Simulation summary

With DFT-r2SCAN, we obtain for MnRhCoAl [P-43m, No. 215] a cell volume V (16 atoms) of 204.8 Å³.
With DFT-r2SCAN, we obtain for V2Ni8Ir [C2/m, No. 12] a cell volume V (Z = 2) of 246.4 Å³ and a volume per atom of 11.20 Å³.